Calculated properties

## tin monosulfide (P-1)
r²SCAN+rVV10 results
elastic constant C11: 70.7 GPa
elastic constant C12: -1.5 GPa
elastic constant C13: 8.9 GPa
elastic constant C22: 45.9 GPa
elastic constant C23: 6.3 GPa
elastic constant C33: 50.4 GPa

## wolframite InTaO4 (P2/c)
r2SCAN results
elastic constant C11: 274 GPa
elastic constant C12: 158 GPa
elastic constant C13: 157 GPa
elastic constant C22: 265 GPa
elastic constant C23: 118 GPa
elastic constant C33: 314 GPa

## BaBON (P2_1/c)
r2SCAN results
elastic constant C11: 114 GPa
elastic constant C12: 54.4 GPa
elastic constant C13: 56.9 GPa
elastic constant C22: 171 GPa
elastic constant C23: 53.6 GPa
elastic constant C33: 96.8 GPa

## AuBaGe2 (Cmcm)
r2SCAN results
elastic constant C44: 17.5 GPa
elastic constant C55: 48.2 GPa
elastic constant C66: 9.4 GPa

## C26H20O4 (P-1)
r²SCAN+rVV10 results
elastic constant C24: 3.9 GPa
elastic constant C25: -2.4 GPa
elastic constant C26: -1.3 GPa
elastic constant C34: -4.9 GPa
elastic constant C35: 1.9 GPa
elastic constant C36: -2.9 GPa

## La2CaO4 (Fd-3m)
r2SCAN results
elastic constant C11: 138 GPa
elastic constant C12: 74.8 GPa
elastic constant C44: 41.3 GPa

## Hf3Mn2Pt (P4/mmm)
r2SCAN results
elastic constant C11: 334 GPa
elastic constant C12: 108 GPa
elastic constant C13: 109 GPa
elastic constant C33: 330 GPa
elastic constant C44: 64.0 GPa
elastic constant C66: 77.7 GPa

## ZnRu5Sc6 (Immm)
r2SCAN results
elastic constant C11: 218 GPa
elastic constant C12: 87.5 GPa
elastic constant C13: 108 GPa
elastic constant C22: 230 GPa
elastic constant C23: 92.3 GPa
elastic constant C33: 219 GPa

## Cr2SbS2 (P2_1/m)
r2SCAN results
elastic constant C11: 73.6 GPa
elastic constant C12: 12.3 GPa
elastic constant C13: 18.7 GPa
elastic constant C22: 91.0 GPa
elastic constant C23: 39.3 GPa
elastic constant C33: 77.6 GPa

## beryllium telluride (P4_2/mnm)
r2SCAN results
elastic constant C11: 74.2 GPa
elastic constant C12: 47.7 GPa
elastic constant C13: 30.4 GPa
elastic constant C33: 121 GPa
elastic constant C44: 35.0 GPa
elastic constant C66: 20.1 GPa

## Bi6La5Sr (C2/m)
r²SCAN+rVV10 results
elastic constant C46: 17.6 GPa

## ZnZr2As (Amm2)
r2SCAN results
elastic constant C11: 196 GPa
elastic constant C12: 111 GPa
elastic constant C13: 80.1 GPa
elastic constant C22: 178 GPa
elastic constant C23: 83.2 GPa
elastic constant C33: 244 GPa

## Sc4SbTe4 (C2/m)
r²SCAN+rVV10 results
elastic constant C46: -6.5 GPa

## alpha-sodium metavanadate
r2SCAN results
elastic constant C46: -3.5 GPa

## Gd2Mn3Sb4S12 (P-1)
r2SCAN results
elastic constant C24: 2.3 GPa
elastic constant C25: -5.1 GPa
elastic constant C26: -5.5 GPa
elastic constant C34: 1.9 GPa
elastic constant C35: -4.1 GPa
elastic constant C36: -2.9 GPa

## LaZrNi4Ga2 (P-6m2)
r2SCAN results
elastic constant C11: 192 GPa
elastic constant C12: 116 GPa
elastic constant C13: 75.8 GPa
elastic constant C33: 149 GPa
elastic constant C44: 26.7 GPa